compound & space group & system & functional & remark & result \\
\hline
In0.3125Al0.6875N–In0.1875Al0.8125N heterointerface, strained to GaN (0001) & - & - & HSE06 + spin-orbit coupling & - & electron barrier from the first layer into the second 0.554 eV; calculated first layer's gap 2.908 eV; calculated second layer's gap 3.668 eV \\
Sc5Sb4Te & Immm & - & mBEEF & doubtful: it includes the strain energy of another functional's geometry & formation energy -1.08 eV/atom \\
Sr3Ga3TaSi2O14 & P321 & - & r²SCAN & - & gap slope with pressure 42.8 meV/GPa; calculated gap slope with log volume -4.48 eV; hydrostatic bulk modulus 105 GPa \\
Nb4Rh3Ir & #47 & - & r²SCAN & - & unscreened plasma energy of free electrons 7.08 eV; least unscreened plasma energy over polarisations 6.38 eV; lowest plasmon 10.10 eV; sunlight absorbed by an opaque piece 34 %; daylight through a 10 nm film 12 %; width of hyperbolic range 0.00 eV \\
Y4NiCu3 & P4/mmm & on the lattice of Sc4NiCu3 & GGA-PBEsol & - & density of states within about 0.2 eV of the Fermi level 0.638 states/eV per atom \\
TiGeSe3 & #2 & - & r2SCAN+rVV10 & - & gap slope with pressure -25.5 meV/GPa; calculated gap slope with log volume 0.76 eV; calculated least direct gap slope with log volume 0.36 eV; log moment slope with log volume 0.66; hydrostatic bulk modulus 29.8 GPa \\
Mg3Zn3S5Se & #156 & - & PET-OMAD-S (machine-learned potential) & - & lowest optical phonon at the zone centre (negative if imaginary) 30.24 cm⁻¹ \\
CuSO4 & #11 & absolute temperature 300 K & r2SCAN+rVV10 & - & median speed (heat carriers along the best direction) 1.9 km/s; median lifetime (heat carriers along the best direction) 3.2 ps \\
ZrNbO4 & #12 & - & r2SCAN shifted to the HSE06 gap & - & refractive index at 589 nm (along b) 2.03; refractive index at 589 nm (at 19° from a) 2.10; refractive index at 589 nm (at 39° from c) 3.10 \\
ThCl4 & I41/amd & interstitial Th, in the growth that favours it most & r2SCAN+rVV10 with HSE06 band edges & From another starting structure this defect rearranged the whole cell, so a lower form exists, its energies are upper limits, and its levels may be wrong & formation energy with Fermi level in mid gap -1.73 eV \\
CsZn2CrI8 & #148 & - & r2SCAN+U+rVV10 & - & other spins edge below the valence band top 0.00 eV; other spins edge above the conduction band bottom 1.67 eV \\
Mg3InBi & #63 & - & r2SCAN+rVV10 & - & states at Fermi level with spin-orbit coupling 0.31 per eV per atom \\
Mn3Ni2 & P4/mmm & - & r²SCAN & doubtful & formation energy -0.19 eV/atom \\
B2 MnPd & - & biaxially strained by -3% in the (111) plane, cell otherwise fixed & MS1 & not the ground state & magnetic moment 2.27 μB/atom \\
Cs2RhF6 & #164 & - & GGA-PBEsol & - & volume 18.3 Å³/atom \\
Ga2SnO4(100) surface & #40 & top layer a half layer of SnO, then O & r²SCAN & - & outer atoms move out from slab middle (Sn) -0.21 Å; outer atoms move out from slab middle (O) 0.05 Å \\
SrV3O8 & #12 & - & G0W0 from HSE06 & - & splitting of the conduction edge between the spins by G0W0 from HSE06 0.40 eV \\
amorphous hafnium titanium aluminum zirconium oxide (Ti/(Hf+Ti+Al+Zr) = 0.31, Al/(Hf+Ti+Al+Zr) = 0.15, Zr/(Hf+Ti+Al+Zr) = 0.12) & - & - & r2SCAN+rVV10 & a learned potential made the glass; this method failed its lab check; its conductivities tend to be low & Allen-Feldman thermal conductivity (600 K) 1.12 W/(m K) \\
ScFeGe & P4/nmm & Pt substituting for Fe, 1 in 8 & HSE06 & doubtful: it includes the strain energy of another functional's geometry & substitution energy -1.14 eV \\
BaAu2SiSe3S & #1 & absolute temperature 300 K & r2SCAN+rVV10 & - & frequency below which heat is carried (50%) 26 cm-1; frequency below which heat is carried (90%) 66 cm-1 \\
Rh3ZnC & #221 & - & r²SCAN & - & electrons per atom (filled shells, Rh 4d) 8.1; band centre from the Fermi level (filled shells, Rh 4d) -2.73 eV; electrons per atom (filled shells, Zn 3d) 10; band centre from the Fermi level (filled shells, Zn 3d) -6.88 eV; electrons per atom (filled shells, C 2p) 3.1; band centre from the Fermi level (filled shells, C 2p) -6.07 eV \\
ordered InAs0.75P0.25 & #215 & P_{In} center, growth conditions most conducive to defect formation & r2SCAN+rVV10 with HSE06 band edges & further charges may be stable & formation energy with Fermi level at valence band top (charge +2) 0.68 eV; formation energy with Fermi level at valence band top (charge +1) 1.24 eV \\
La3Au2As4 & #12 & - & r2SCAN+rVV10 & - & band centre from the Fermi level (filled shells, As 4s) -10.57 eV; electrons per atom (filled shells, As 4p) 3.8; band centre from the Fermi level (filled shells, As 4p) -2.44 eV \\
Co2SbTe3 & #6 & - & r²SCAN & metallic, and in good metals electrons carry most of the heat & bulk over shear modulus 1.53; longitudinal sound speed 4.51 km/s; transverse sound speed 2.66 km/s; mean sound speed 2.95 km/s; Debye temperature 316 K; minimum lattice thermal conductivity 0.71 W/(m K) \\
Ga2AlNSb2 & #119 & - & GGA-PBEsol & - & lowest optical phonon at the zone centre (negative if imaginary) -224.7 cm⁻¹ \\
LaNiZn(11-20) surface & #189 & nonmagnetic calculation & GGA-PBEsol & - & surface energy 1.17 J/m2 \\
ordered LaGa3.5Al0.5 & #115 & - & r²SCAN & - & plasma frequency 4.58 eV; rms Fermi velocity 6.79 ×10⁵ m/s; resistivity times mean free path 17.9 ×10⁻¹⁶ Ω m²; lowest plasma frequency 3.42 eV; highest plasma frequency 5.06 eV; resistivity times mean free path along best axis 15.6 ×10⁻¹⁶ Ω m² \\
ScPtPdIn & #216 & ε_biax = -3.6% in the (111) plane & HSE06 & - & lowest optical phonon at the zone centre (negative if imaginary) 71.52 cm⁻¹ \\
LaCuAl4Ge2 & R-3m & - & r²SCAN & - & formation energy -0.45 eV/atom \\
ordered Ga0.25Al0.75P0.75Sb0.25 & #8 & - & GFN1-xTB (tight binding) & without LO-TO splitting & highest zone-center phonon 403 cm-1 \\
Li5Be12Al12 & I-43m & - & r²SCAN & - & spin polarisation of the current, negative for the minority spin 0.00 %; lowest plasma frequency of any direction 3.75 eV; highest plasma frequency of any direction 3.75 eV; resistivity times mean free path 26.2 10⁻¹⁶ Ω m²; resistivity times mean free path, along the best axis 26.2 10⁻¹⁶ Ω m²; resistivity times mean free path, along the worst axis 26.2 10⁻¹⁶ Ω m² \\
MoCr2C & #63 & - & r²SCAN & - & reflectance (450 nm) 58 %; reflectance (550 nm) 60 %; reflectance (633 nm) 62 %; reflectance (650 nm) 61 % \\